Formula, Symmetry, Theory, Result
Ce5NiPb3, P63/mcm, DFT (r2SCAN), magnetic moment on the nickel atom -0.20 Bohr magnetons; magnetic moment on the lead atom -0.07 Bohr magnetons
CrNiPd₁₄, Amm2, DFT (r2SCAN), magnetic moment on the chromium atom -3.26 Bohr magnetons; magnetic moment on the nickel atom 1.19 Bohr magnetons
K₂FePu₃O₁₂, C2/m, DFT (r2SCAN), magnetic moment on the iron atom 3.69 Bohr magnetons
Rb₃NpF₆, P2₁/c, r2SCAN+U, magnetic moment on the neptunium atom 3.43 Bohr magnetons
Na₂MnSc₂S₆, C2/m, DFT (r2SCAN), magnetic moment on the manganese atom 3.10 Bohr magnetons
Li₅PtO₅, C2/m, DFT (r2SCAN), magnetic moment on the platinum atom 0.36 Bohr magnetons
Y₂Co₁₇H₃, R3̄m, DFT (r2SCAN), magnetic moment on the yttrium atom -0.16 Bohr magnetons